DFT results

[r²SCAN] FeGa2Ti6 (P-62m): ε′(633 nm) = 4.7, imaginary part of the dielectric function at 633 nm = 20
[r²SCAN] In3La3Pd2Zn (P-62m): ε′(633 nm) = -4.2, imaginary part of the dielectric function at 633 nm = 21